First-principles data

Within PET-OMat-S (machine-learned potential), hexagonal HfCuSn (P-62m, no. 189) is found to have a volume of the conventional unit cell of 168.6 Å³ and a number of formula units Z of 3. Within MACE-MPA-0 (machine-learned potential), D022 VPt3 is found to have a volume of the conventional unit cell (8 atoms) of 119.7 Å³. Within SevenNet-l3i5+D3(BJ) (machine-learned potential), tetragonal SnMgO2 (P4mm, no. 99) is found to have a volume of the conventional unit cell (4 atoms) of 66.53 Å³. Within PBE+D3(BJ), hexagonal AlGa2N3 (P-6m2, no. 187) is found to have a volume of the conventional unit cell of 182.8 Å³ and a number of formula units Z of 2. SrAgCuGe2 (I-4m2) was studied in revTPSS, where its volume of the conventional unit cell equals 191.7 Å³ and its number of formula units Z equals 2. monoclinic LaIn2BiTe4 (P2/m, no. 10) was studied in r2SCAN, where its volume of the conventional unit cell equals 287.0 Å³, its number of atoms in the cell equals 8 and its volume per atom equals 35.88 Å³. Within PBEsol, Hg2SeS (P-4m2) is found to have a volume of the conventional unit cell of 108.6 Å³ and a number of formula units Z of 1. VC (P63/mmc) was studied in r2SCAN, where its volume of the conventional unit cell equals 106.8 Å³, its number of formula units Z equals 6 and its volume per atom equals 8.900 Å³. Within r2SCAN+rVV10, TaS5 (P21/m) is found to have a volume of the conventional unit cell (Z = 2) of 256.8 Å³. Within r2SCAN, CuTi2O5 (C2/c) is found to have a volume of the conventional unit cell of 337.3 Å³, a number of formula units Z of 4 and a volume per atom of 10.54 Å³. Within PET-OMat-S (machine-learned potential), orthorhombic GaAlNAs (Pmc21, no. 26) is found to have a volume of the conventional unit cell of 131.5 Å³ and a number of formula units Z of 2. Within HSE06, trigonal RbLa3O4F2 (P-3m1, no. 164) is found to have a volume of the conventional unit cell of 180.1 Å³ and a number of atoms in the cell of 10. Within WC, cubic ordered Nb3In0.5Ga0.5 (Pm-3, no. 200) is found to have a volume of the conventional unit cell (8 atoms) of 140.6 Å³. Pt2SSe3 (P3m1) was studied in PBE+D3(BJ), where its volume of the conventional unit cell equals 229.1 Å³ and its number of formula units Z equals 2. Within r2SCAN+rVV10, orthorhombic V2Pt (Fmmm, no. 69) is found to have a volume of the conventional unit cell of 166.0 Å³ and a number of atoms in the cell of 12. Within HSE06, triclinic CaTi2O5 (P1, no. 1) is found to have a volume of the conventional unit cell of 538.1 Å³ and a number of formula units Z of 6. orthorhombic SrW5Ge3 (Pmm2, no. 25) was studied in r2SCAN, where its volume of the conventional unit cell (Z = 8) equals 1354 Å³. Within r2SCAN, TiZn3 (P63/mmc) is found to have a volume of the conventional unit cell (8 atoms) of 115.3 Å³ and a volume per atom of 14.41 Å³. Within SevenNet-l3i5 (machine-learned potential), tetragonal TiZrC2 (P4/nmm, no. 129) is found to have a volume of the conventional unit cell of 93.84 Å³ and a number of formula units Z of 2. Hf8Al (I4/mmm) was studied in PBEsol, where its volume of the conventional unit cell equals 373.5 Å³, its number of atoms in the cell equals 18 and its volume per atom equals 20.75 Å³. rhombohedral ZnInGaO4 (R3m, no. 160) was studied in r2SCAN, where its volume of the conventional unit cell (hexagonal axes, 21 atoms) equals 244.4 Å³ and its volume per atom equals 11.64 Å³. Within MACE-MPA-0+D3(BJ) (machine-learned potential), tetragonal B2AsP (P-4m2, no. 115) is found to have a volume of the conventional unit cell of 49.77 Å³ and a number of atoms in the cell of 4. Within r2SCAN, orthorhombic Na2C2O4 (Fddd, no. 70) is found to have a volume of the conventional unit cell (64 atoms) of 770.6 Å³. hexagonal Hf3Pt3Al2 (P63/mcm, no. 193) was studied in r2SCAN, where its volume of the conventional unit cell equals 280.6 Å³ and its number of formula units Z equals 2.